Simulation summary

Within PBEsol, In2SnTi5 (No. 139) is found to have a unit cell volume (16 atoms) of 286.9 Å³. CsFeMo2O8 (No. 147) was studied in r²SCAN+U, where its unit cell volume equals 220.6 Å³ and its number of formula units Z equals 1. Ga5InN6 (No. 146) was studied in r²SCAN, where its unit cell volume (hexagonal axes) equals 432.3 Å³ and its number of atoms in the cell equals 36. C (Immm) was studied in HSE06+D3, where its cell volume equals 1234 Å³ and its number of atoms in the cell equals 120. Within PBE, MoSi4W (No. 12) is found to have a conventional cell volume of 163.2 Å³, a number of atoms in the cell of 12 and a volume per atom of 13.60 Å³. Within r²SCAN+rVV10, BiRh3S6 (No. 12) is found to have a unit cell volume (20 atoms) of 406.8 Å³. Within rev-vdW-DF2, CsCl-type thallous bromide is found to have a unit cell volume (Z = 1) of 62.59 Å³. delta-WN (P-6m2) was studied in CHGNet 0.3.0 (machine-learned potential), where its cell volume (2 atoms) equals 20.80 Å³.